{"formula": "YLiSTe", "sg": "R3̄m, rhombohedral", "xc": "PBEsol", "unit cell volume (hexagonal axes, 24 atoms) [Å³]": 580.7}
{"formula": "As₃Al₅N₇P", "sg": "P3m1, trigonal", "xc": "r2SCAN", "unit cell volume (16 atoms) [Å³]": 229.6, "volume per atom [Å³]": 14.35}
{"formula": "LuTaN₂O", "sg": "Pmc2₁, orthorhombic", "xc": "r2SCAN", "unit cell volume [Å³]": 124.0, "number of atoms in the cell": 10}
{"formula": "Fr₃CuAg₂P₂", "sg": "C2/m, monoclinic", "xc": "r2SCAN", "unit cell volume [Å³]": 519.0, "number of atoms in the cell": 16}
{"formula": "TaSiN₂", "sg": "P3m1, trigonal", "xc": "PBEsol", "unit cell volume (Z = 1) [Å³]": 43.44, "volume per atom [Å³]": 10.86}
{"formula": "lutetium nickelate", "sg": "Pnma, orthorhombic", "xc": "PET-OMat-S (machine-learned potential)", "unit cell volume [Å³]": 209.8, "number of atoms in the cell": 20, "volume per atom [Å³]": 10.49}
{"formula": "Li₂ZnSnS₄", "sg": "I4̄2m, tetragonal", "xc": "LDA", "unit cell volume (Z = 2) [Å³]": 321.8}
{"formula": "ZrNiSi", "sg": "Imma, orthorhombic", "xc": "SevenNet-l3i5 (machine-learned potential)", "unit cell volume (Z = 4) [Å³]": 171.3}
{"formula": "Nb3Ir2NiZnAl2", "sg": "Amm2", "xc": "HSE06", "unit cell volume [Å³]": 270.0, "number of formula units Z": 2}
{"formula": "BaSr7Mn3Ti5O24", "sg": "Cm", "xc": "r2SCAN+U", "unit cell volume (80 atoms) [Å³]": 935.2}
{"formula": "MgPb2Br6", "sg": "P-31m", "xc": "PET-MAD-S 1.6+D3(BJ) (machine-learned potential)", "unit cell volume [Å³]": 288.1, "number of atoms in the cell": 9}
{"formula": "CsAlTiS₄", "sg": "I4̄, tetragonal", "xc": "r2SCANh", "unit cell volume [Å³]": 417.5, "number of formula units Z": 2, "volume per atom [Å³]": 29.82}